DFT results

Formula  Space group  Theory  Highest longitudinal-optic (LO) polar mode frequency [1/cm]
RuSbAs  Pmn21  r2SCAN  298
Ba3LaInS6  R-3c  r2SCAN and r2SCAN+rVV10  299
YInSe2  R3m  r2SCAN and r2SCAN+rVV10  232
cesium silver indium chloride double perovskite  -  r2SCAN and r2SCAN+rVV10  290